Computed values

When AsS (β, realgar) is measured, the formation enthalpy is -0.161 eV/atom (298.15 K). r²SCAN+rVV10 predicts that AsS (C2/m) has a heat of formation of -0.10 eV per atom.

MACE-MPA-0 (machine-learned potential) gives Y₂CuZnAs₂O₂ (P4̄m2) (+0.8% biaxial strain in the (110) plane) a softest optical mode frequency at q = 0 (negative if unstable) of 51.87 1/cm.

r²SCAN gives Ti₅WRu₆ (Immm) a bare intraband plasma frequency ħω_p of 3.70 eV, a smallest eigenvalue of the unscreened plasma frequency tensor of 3.45 eV, a lowest volume plasmon energy Ep of 10.69 eV, a total solar absorptance of an opaque surface of 42 %, a visible light transmission (VLT) through a 10 nm film of 11 % and a hyperbolic window width of 0.00 eV.

PBEsol with spin–orbit coupling predicts that CaMgAu₅ (I4̄m2) has a bulk resistivity at room temperature of 18.0 uOhm cm.

r²SCAN predicts that RhPd8Zn2 (C2/m) has a nearest-neighbour bond length d(Rh–Pd) of 2.69 Å and a nearest-neighbour bond length d(Pd–Zn) of 2.70 Å.

rev-vdW-DF2 gives Sn3Ge5Se8 (P1) a volume of 25.1 Å³ per atom.

HSE gives delafossite AgAlO₂ (R3̄m) a heat of formation of -2.07 eV per atom.

r²SCAN gives a Sr₆Ga₇O₁₆(310) slab (I4̄3d) a surface energy per unit area of 0.84 J m⁻².

r²SCAN with spin–orbit coupling gives holes in AgSbTeO₆ (P3̄1c) (remark: The undoped crystal's own electrons and holes change the coefficient by 10 μV/K or more up to 10¹⁸ per cm³ at 600 K and up to 10²⁰ at 900 K, and the second set's often at heavier doping and lower temperature too. Those values, of which some even have their sign reversed, hang on the gap, and on giving electrons and holes the same relaxation time. r2SCAN usually makes a gap too narrow. HSE06 gives these bands a gap of 1.85 eV) a S at carrier concentration 1e+18 cm⁻³ and T = 900 K of -246 μV K⁻¹, a S at carrier concentration 1e+20 cm⁻³ and T = 900 K of 418 μV K⁻¹ and a S at carrier concentration 1e+21 cm⁻³ and T = 900 K of 236 μV K⁻¹.

r²SCAN+U predicts that Cu₂CoTeO₆ (I2₁2₁2₁) has a volume of 11.0 Å³ per atom.

r²SCAN gives a substitutionally disordered alloy of V₂.₂₅Mo₀.₇₅B₂ (P4/mbm) an energy of mixing of -32.2 meV atom⁻¹, a mixing enthalpy interaction parameter of -0.286 eV per shared site, a density of 6.79 g cm⁻³ and an excess volume relative to Vegard's law of 0.3 %.

r²SCAN predicts that Sc₂ZrGa₃ (Cmmm) has a heat of formation of -0.57 eV per atom.